{"compound": "NaGeO6I", "space_group": "#149", "method": "SevenNet-0 (machine-learned potential)", "cell volume [Å³]": 119.9, "number of formula units Z": 1}
{"compound": "MoPdSi2", "space_group": "#4", "method": "PET-OMat-S (machine-learned potential)", "cell volume (Z = 2) [Å³]": 115.1}
{"compound": "Mn2Fe3AlS8", "space_group": "#166", "method": "r²SCAN", "unit-cell volume (hexagonal axes) [Å³]": 771.7, "number of formula units Z": 3, "volume per atom [Å³]": 18.37}
{"compound": "Pa2CoSb4", "space_group": "P-4m2", "method": "r2SCAN+rVV10", "volume of the conventional unit cell (7 atoms) [Å³]": 166.8, "volume per atom [Å³]": 23.83}
{"compound": "HfTi3C2As2", "space_group": "#156", "method": "PBEsol", "unit cell volume [Å³]": 108.4, "number of formula units Z": 1}
{"compound": "Ir5Pt", "space_group": "#65", "method": "SevenNet-l3i5 (machine-learned potential)", "unit cell volume [Å³]": 177.1, "number of formula units Z": 2}
{"compound": "SrLu2O4 (strontium lutetium oxide)", "space_group": "#62", "method": "r²SCAN", "volume of the unit cell [Å³]": 392.3, "number of atoms in the cell": 28}
{"compound": "In4AlP5", "space_group": "#119", "method": "PET-OMat-S (machine-learned potential)", "volume of the unit cell [Å³]": 503.6, "number of formula units Z": 2}
{"compound": "Y6PSe3S2", "space_group": "C2/m", "method": "PBEsol", "unit cell volume (Z = 2) [Å³]": 528.2}
{"compound": "Hg2SSe", "space_group": "#115", "method": "PBEsol", "remark": "doubtful", "conventional cell volume [Å³]": 109.2, "number of formula units Z": 1}
{"compound": "ScGaSiO5", "space_group": "#62", "method": "r²SCAN", "conventional cell volume (Z = 4) [Å³]": 393.0}
{"compound": "Cs2AcNp3O12", "space_group": "#12", "method": "r2SCAN+U", "conventional cell volume [Å³]": 646.9, "number of atoms in the cell": 36}
{"compound": "A15 Zr3Au", "space_group": "#223", "method": "PBEsol", "unit cell volume (Z = 2) [Å³]": 161.9}
{"compound": "In2PSb", "space_group": "#12", "method": "HSE12s", "unit cell volume [Å³]": 193.1, "number of atoms in the cell": 8}
{"compound": "YAuGe", "space_group": "#186", "method": "LDA", "unit cell volume (6 atoms) [Å³]": 118.4}
{"compound": "In3BP4", "space_group": "P-43m", "method": "r²SCAN", "cell volume V [Å³]": 172.1, "number of atoms in the cell": 8, "volume per atom [Å³]": 21.51}
{"compound": "Ca3SnO4", "space_group": "#38", "method": "r²SCAN", "unit cell volume [Å³]": 2360, "number of formula units Z": 20, "volume per atom [Å³]": 14.75}
{"compound": "CaZnOS", "space_group": "P63mc", "method": "SCAN+rVV10", "unit cell volume [Å³]": 136.7, "number of formula units Z": 2}
{"compound": "Ba6Zn3InGe4", "space_group": "C2", "method": "r²SCAN", "volume of the conventional unit cell (28 atoms) [Å³]": 895.1, "volume per atom [Å³]": 31.97}
{"compound": "NaBa3SrTa3O12", "space_group": "#166", "method": "PBEsol", "cell volume V (hexagonal axes) [Å³]": 828.7, "number of formula units Z": 3, "volume per atom [Å³]": 13.81}
{"compound": "WMoSe6", "space_group": "#123", "method": "PET-OMAD-S (machine-learned potential)", "unit cell volume [Å³]": 232.8, "number of atoms in the cell": 8}
{"compound": "Cu19O20", "space_group": "P-1", "method": "r2SCAN+U+rVV10", "volume of the unit cell [Å³]": 407.5, "number of formula units Z": 1}
{"compound": "Mn5Si", "space_group": "R32", "method": "TM", "remark": "doubtful", "cell volume V (hexagonal axes) [Å³]": 193.9, "number of formula units Z": 3}
{"compound": "Ge5Si4C3", "space_group": "Pm", "method": "r²SCAN", "conventional cell volume (12 atoms) [Å³]": 195.9}